Ba2O5PaRb [Immm] was studied in HSE06, where its calculated minimum direct band gap equals 4.69 eV, its calculated Eg (with SOC) equals 4.17 eV and its calculated minimum direct band gap with spin-orbit coupling equals 4.45 eV. C12H28N6NiO6 [P-1] was studied in r2SCAN+rVV10, where its stiffness coefficient c44 equals 11.4 GPa, its stiffness coefficient c55 equals 7.6 GPa, its stiffness coefficient c66 equals 5.6 GPa, its stiffness coefficient c14 equals -1.5 GPa, its stiffness coefficient c15 equals -1.8 GPa and its stiffness coefficient c16 equals -1.7 GPa. Within HSE06+D3, aragonite-type CO3Pb is found to have a calculated minimum direct band gap of 4.78 eV, a D_calc of 6.62 g cm⁻³ and an energy above the lowest-energy combination of other phases of -91 meV/atom. Experiment gives CO3Pb (Pnma) a band gap of 4.4 eV and a density of 6.6 g/cm³ (cerussite, specific gravity). P_S (site 4 of 4) in S8Ta2VW [P-6m2] (1-in-24 replacement) was studied in PBEsol+DMFT, where its highest long-lived on-site d-electron moment in the paramagnetic (PM) phase equals 0.560 μ_B and its maximum short-time (τ = 0) d-shell moment equals 1.835 μ_B. As6Ca5Ga2 [Pbam] was studied in r2SCAN shifted to the HSE06 gap, where its calculated excess of the optical onset over the energy gap equals 0.62 eV, its energy at which direct absorption first reaches 10 per micrometre equals 2.20 eV, its direct contribution to the absorption coefficient at 589 nm equals 9.2 per μm and its ideal solar cell efficiency η (thickness L = 0.5 μm, direct absorption) equals 14.5 %. WZ AlAs (temperature: 300) was studied in r2SCAN, where its LTC in the direction of easiest heat flow at 300 K from the phonon Boltzmann equation at the r2SCAN level equals 85.66 W m⁻¹ K⁻¹, its average LTC at 300 K excluding isotope scattering, from r2SCAN Boltzmann transport calculations equals 85.21 W m⁻¹ K⁻¹, its proportion of heat-carrying phonon scattering due to four-phonon interactions in an r2SCAN BTE calculation at 300 K equals 19.2 %, its phonon mean free path at which the normalized cumulative κL reaches 0.5 (BTE with r2SCAN, T = 300 K) equals 335.7 nm, its phononic thermal conductivity κph parallel to the crystallographic a axis at 300 K from the BTE at the r2SCAN level equals 85.66 W m⁻¹ K⁻¹ and its BTE-calculated b-direction phonon thermal conductivity κph at 300 K in r2SCAN equals 85.66 W m⁻¹ K⁻¹. Measurements on AlAs (F-43m) find a thermal conductivity of 84 W/(m K) (bulk, approximate value). VMn4Ga3 [P4/mmm] was studied in r2SCAN, where its reflectance at 450 nm equals 49 %, its reflectance at 550 nm equals 50 %, its reflectance at 633 nm equals 55 % and its reflectance at 650 nm equals 56 %. Co2FeNi [P4/mmm] was studied in r2SCAN, where its interband imaginary permittivity ε″ at 0.5 eV equals 27, its interband imaginary permittivity ε″ at 0.75 eV equals 24, its interband imaginary permittivity ε″ at 1 eV equals 19, its interband imaginary permittivity ε″ at 1.25 eV equals 21, its interband imaginary permittivity ε″ at 1.5 eV equals 25 and its interband imaginary permittivity ε″ at 2 eV equals 24.